Computed values

crystal  space group  system  method  result
Ba$_{2}$Ti$_{3}$O$_{8}$  C2/m  holes  HSE06 + SOC  Seebeck coefficient at 900 K and a carrier concentration of 1e+18 cm⁻³ 828 μV K⁻¹; Seebeck coefficient at 900 K and a carrier concentration of 1e+19 cm⁻³ 629 μV K⁻¹; Seebeck coefficient at 900 K and a carrier concentration of 1e+20 cm⁻³ 431 μV K⁻¹; Seebeck coefficient at 900 K and a carrier concentration of 1e+21 cm⁻³ 238 μV K⁻¹
FeAuTe$_{4}$  C2/m  -  r2SCAN+rVV10  number of electrons in occupied 5p states per Te atom 4.3; occupied Te 5p band centre relative to E$_{F}$ -3.35 eV
KI(100) with a TiN(100) overlayer  -  -  r2SCAN+rVV10  shortest interatomic distance across the interface 3.25 angstrom; interface dipole 0.359 eV
Nb$_{2}$TeO$_{8}$  C2/m  -  r2SCAN  energy above hull (E$_{hull}$) 65 meV per atom; atomisation energy per atom 5.55 eV per atom; crystal density 4.70 g/cm^3; DFT+SOC formation energy -2.105 eV per atom